Simulation summary

Calculations on C14H13AuClN3 (space group P-1) with r²SCAN+rVV10 yield an energy above the hull (EAH) of 209 meV atom⁻¹, a cohesive energy Ec of 4.98 eV/atom, a mass density of 2.28 g/cc and a spin-orbit-corrected formation energy per atom of -0.044 eV/atom.